r2SCAN with HSE06 band edges gives the F<sub>O</sub> defect in cubic scandia (space group Ia-3) (optimal growth conditions for forming the defect) a formation energy with Fermi level at valence band top (charge +1) of -4.42 eV and a formation energy with Fermi level at valence band top (charge -1) of 6.17 eV.
r2SCAN+rVV10 with HSE06 band edges gives the Al<sub>Si</sub> defect in cubic As<sub>4</sub>Se<sub>8</sub>Si (space group F-43m) (optimal growth conditions for forming the defect) a formation energy with Fermi level at valence band top (charge 0) of 0.42 eV and a formation energy with Fermi level at valence band top (charge -1) of 0.43 eV.
r2SCAN with HSE06 band edges gives the C<sub>O</sub> defect in tetragonal tritin tetroxide (Sn<sub>3</sub>O<sub>4</sub>) (space group P4<sub>2</sub>/mbc) (Wyckoff site 8h, x = 0.1, y = 0.62, z = 0, growth conditions giving the lowest defect formation energy) (remark: further charges may be stable) a formation energy with Fermi level at valence band top (charge 0) of 3.75 eV, a formation energy with Fermi level at valence band top (charge -1) of 4.50 eV and a formation energy with Fermi level at valence band top (charge -2) of 5.91 eV.
r2SCAN with HSE06 band edges gives the C<sub>O</sub> defect in monoclinic K<sub>6</sub>O<sub>7</sub>Si<sub>2</sub> (space group P2<sub>1</sub>/c) (Wyck. 2a, frac. coords. 0 0 0, most defect-favoring growth limit) a formation energy with Fermi level at valence band top (charge 0) of 3.20 eV, a formation energy with Fermi level at valence band top (charge -1) of 6.83 eV and a formation energy with Fermi level at valence band top (charge -2) of 11.82 eV.
r2SCAN+rVV10 with HSE06 band edges predicts that Se on As's site in K3AlAs2 (space group P-1) (site 2i at 0.13 0.91 0.54, in the growth that favours it most) has a formation energy with Fermi level at valence band top (charge +1) of -0.30 eV, a formation energy with Fermi level at valence band top (charge 0) of 0.82 eV and a formation energy with Fermi level at valence band top (charge -1) of 2.31 eV.
r2SCAN with HSE06 band edges predicts that the Si<sub>N</sub> defect in monoclinic BeLiN (space group P2<sub>1</sub>/c) (optimal growth conditions for forming the defect) has a formation energy with Fermi level at valence band top (charge +3) of -0.28 eV, a formation energy with Fermi level at valence band top (charge +2) of 1.77 eV, a formation energy with Fermi level at valence band top (charge 0) of 5.03 eV and a formation energy with Fermi level at valence band top (charge -1) of 7.57 eV.
r2SCAN with HSE06 band edges gives Cl on O's site in scheelite-type CaMoO4 (space group I41/a) (in the growth that favours it most) (remark: further charges may be stable) a formation energy with Fermi level at valence band top (charge +1) of -1.20 eV and a formation energy with Fermi level at valence band top (charge 0) of 2.03 eV.
r2SCAN with HSE06 band edges gives the O<sub>N</sub> defect in hexagonal magnesium boron nitride (Mg<sub>3</sub>BN<sub>3</sub>) (space group P6<sub>3</sub>/mmc) (2c site (1/3, 2/3, 0.25), most favorable growth conditions for the defect) a formation energy with Fermi level at valence band top (charge +1) of -1.74 eV.
r2SCAN+rVV10 with HSE06 band edges gives the Au<sub>i</sub> defect in rhombohedral AuS<sub>2</sub>Y (space group R-3m) (optimal growth conditions for forming the defect) a formation energy with Fermi level at valence band top (charge +2) of 0.59 eV, a formation energy with Fermi level at valence band top (charge +1) of -0.12 eV and a formation energy with Fermi level at valence band top (charge -1) of 3.61 eV.
r2SCAN+rVV10 with HSE06 band edges predicts that the V<sub>In</sub> defect in tetragonal AgCd<sub>2</sub>InS<sub>4</sub> (space group I-42m) (optimal growth conditions for forming the defect) (remark: further charges may be stable) has a formation energy with Fermi level at valence band top (charge +3) of 1.80 eV, a formation energy with Fermi level at valence band top (charge +2) of 1.86 eV, a formation energy with Fermi level at valence band top (charge +1) of 2.17 eV, a formation energy with Fermi level at valence band top (charge 0) of 2.76 eV, a formation energy with Fermi level at valence band top (charge -1) of 3.70 eV and a formation energy with Fermi level at valence band top (charge -2) of 5.17 eV.
r2SCAN with HSE06 band edges predicts that the Sb<sub>Te</sub> defect in hexagonal BaGeO<sub>6</sub>Te (space group P-6c2) (optimal growth conditions for forming the defect) (remark: further charges may be stable) has a formation energy with Fermi level at valence band top (charge +1) of 1.93 eV, a formation energy with Fermi level at valence band top (charge 0) of 1.66 eV and a formation energy with Fermi level at valence band top (charge -1) of 3.44 eV.
r2SCAN+rVV10 with HSE06 band edges gives the Pb<sub>Bi</sub> defect in monoclinic bismuth telluride (Bi<sub>2</sub>Te<sub>3</sub>) (space group C2/m) (4i site, fractional coordinates 0.23, 0, 0.69, growth regime where this defect forms most readily) a formation energy with Fermi level at valence band top (charge +1) of 0.85 eV and a formation energy with Fermi level at valence band top (charge -1) of 1.50 eV.
r2SCAN with HSE06 band edges gives the La<sub>Sr</sub> defect in tetragonal O<sub>6</sub>Sc<sub>2</sub>Sr<sub>3</sub> (space group I4/mmm) (Wyck. 2a, frac. coords. 0 0 0, most defect-favoring growth limit) (remark: further charges may be stable) a formation energy with Fermi level at valence band top (charge +1) of -3.80 eV.
r2SCAN with HSE06 band edges gives the P<sub>i</sub> defect in monoclinic Al<sub>7</sub>BN<sub>8</sub> (space group Cm) (optimal growth conditions for forming the defect) a formation energy with Fermi level at valence band top (charge +2) of -0.11 eV, a formation energy with Fermi level at valence band top (charge +1) of 1.73 eV, a formation energy with Fermi level at valence band top (charge 0) of 4.76 eV and a formation energy with Fermi level at valence band top (charge -1) of 8.11 eV.
r2SCAN with HSE06 band edges gives the V<sub>O</sub> defect in orthorhombic magnesium tantalate (MgTa<sub>2</sub>O<sub>6</sub>) (space group Pbcn) (Wyckoff position 8d at (0.08, 0.12, 0.59), chemical potential limit that minimizes the defect formation energy) a formation energy with Fermi level at valence band top (charge +2) of -5.76 eV, a formation energy with Fermi level at valence band top (charge +1) of -1.81 eV, a formation energy with Fermi level at valence band top (charge 0) of 2.61 eV, a formation energy with Fermi level at valence band top (charge -1) of 7.89 eV and a formation energy with Fermi level at valence band top (charge -2) of 14.19 eV.
r2SCAN+rVV10 with HSE06 band edges gives the S<sub>Se</sub> defect in tetragonal Ga<sub>2</sub>Se<sub>4</sub>Te (space group I4/m) (optimal growth conditions for forming the defect) a formation energy with Fermi level at valence band top (charge 0) of 0.11 eV.
r2SCAN with HSE06 band edges gives the S<sub>Cd</sub> defect in cubic ordered Cd<sub>0.25</sub>Zn<sub>0.75</sub>S (space group P-43m) (optimal growth conditions for forming the defect) a formation energy with Fermi level at valence band top (charge +3) of 1.35 eV, a formation energy with Fermi level at valence band top (charge +2) of 1.14 eV, a formation energy with Fermi level at valence band top (charge +1) of 1.40 eV, a formation energy with Fermi level at valence band top (charge 0) of 2.27 eV, a formation energy with Fermi level at valence band top (charge -1) of 4.20 eV and a formation energy with Fermi level at valence band top (charge -2) of 6.20 eV.
r2SCAN with HSE06 band edges gives the V<sub>Mg</sub> defect in orthorhombic magnesium thioaluminate (MgAl<sub>2</sub>S<sub>4</sub>) (space group Pnma) (optimal growth conditions for forming the defect) (remark: further charges may be stable) a formation energy with Fermi level at valence band top (charge -2) of 4.97 eV.
r2SCAN with HSE06 band edges predicts that Al on Zn's site in ZnGa2O4 (space group Imma) (in the growth that favours it most) (remark: further charges may be stable) has a formation energy with Fermi level at valence band top (charge +1) of -2.96 eV.
r2SCAN with HSE06 band edges predicts that the Si<sub>N</sub> defect in hexagonal molybdenum dinitride (MoN<sub>2</sub>) (space group P6<sub>3</sub>/mmc) (at the chemical potentials of the host's decomposition phases) has a formation energy with Fermi level at valence band top (charge +1) of 7.28 eV, a formation energy with Fermi level at valence band top (charge 0) of 7.15 eV and a formation energy with Fermi level at valence band top (charge -1) of 7.18 eV.
r2SCAN with HSE06 band edges gives the K<sub>Ba</sub> defect in monoclinic Ba<sub>2</sub>Hf<sub>3</sub>O<sub>8</sub> (space group C2/m) (optimal growth conditions for forming the defect) a formation energy with Fermi level at valence band top (charge +1) of 0.69 eV, a formation energy with Fermi level at valence band top (charge 0) of 1.03 eV and a formation energy with Fermi level at valence band top (charge -1) of 2.20 eV.
r2SCAN+rVV10 with HSE06 band edges predicts that Sn on Sb's site in Ca2Sb (space group I4/mmm) (in the growth that favours it most) (remark: further charges may be stable) has a formation energy with Fermi level at valence band top (charge -1) of 0.76 eV.
r2SCAN+rVV10 with HSE06 band edges gives the Se<sub>As</sub> defect in orthorhombic As<sub>2</sub>GeK<sub>2</sub> (space group Ibam) (optimal growth conditions for forming the defect) a formation energy with Fermi level at valence band top (charge +1) of 0.36 eV.
r2SCAN with HSE06 band edges gives the O<sub>i</sub> defect in rhombohedral octalithium plumbate (Li<sub>8</sub>PbO<sub>6</sub>) (space group R-3) (optimal growth conditions for forming the defect) a formation energy with Fermi level at valence band top (charge +1) of 1.23 eV, a formation energy with Fermi level at valence band top (charge 0) of 2.28 eV, a formation energy with Fermi level at valence band top (charge -1) of 5.87 eV and a formation energy with Fermi level at valence band top (charge -2) of 8.70 eV.